MgHgTe2 in Amm2 was studied in GGA-PBEsol, where its relative energy vs. I-42d ordering equals -2.686 meV atom⁻¹.